Calculated properties

CsLiCdS2 [I-4m2, #119] by MACE-MPA-0+D3(BJ) (machine-learned potential) → lowest optical phonon at the zone centre (negative if imaginary) 49.62 cm⁻¹
In2GaAlAs4 [I-42m, #121] by r2SCAN → lowest optical phonon at the zone centre (negative if imaginary) 69.88 cm⁻¹, mean lattice thermal conductivity at 300 K 19.81 W/(m K), lattice thermal conductivity across the c axis at 300 K 20.88 W/(m K), lattice thermal conductivity along the c axis at 300 K 17.69 W/(m K), mean lattice thermal conductivity at 300 K with a single isotope of each element 19.89 W/(m K)
Be2Zn3CdSe2Te4 [C2, #5], uniaxial strain ∥ [100]: +1% by PBEsol → lowest optical phonon at the zone centre (negative if imaginary) 44.01 cm⁻¹
N2SeS2O2 [C2/c, #15], 1 GPa by HSE06+D3(BJ) → lowest optical phonon at the zone centre (negative if imaginary) 37.67 cm⁻¹
RuPdInGa [Pmmm, #47] by BEEF-vdW → lowest optical phonon at the zone centre (negative if imaginary) 82.58 cm⁻¹
Cu3N (copper nitride) [P6_322, #182] by PET-OMat-S (machine-learned potential) → lowest optical phonon at the zone centre (negative if imaginary) 48.27 cm⁻¹
Cs2LiRhF6 [P-3m1, #164] by r²SCAN+D3(BJ) → lowest optical phonon at the zone centre (negative if imaginary) 49.32 cm⁻¹, mean electronic relative permittivity 2.445, long-wavelength refractive index (mean over directions) 1.564, birefringence (extraordinary less ordinary index) 0.022
Mg2CdZnSe4 [R3m, #160] by PBEsol → lowest optical phonon at the zone centre (negative if imaginary) 28.71 cm⁻¹